DFT results

crystal	symmetry	method	zero-frequency electronic refractive index	ion-clamped dielectric constant	n(589 nm)	long-wavelength refractive-index anisotropy	optical birefringence at 589 nm	photon energy at which the direct absorption coefficient reaches 1 μm⁻¹ [eV]	expt.
AgInTe2	P-4m2	r2SCAN+rVV10 shifted to the HSE06 gap	3.07	9.42	3.23	0.075	0.566	0.74	AgInTe2 (I-42d): electronic permittivity = 11.9 (298 K); AgInTe2 (chalcopyrite, I-42d): refractive index = 3.4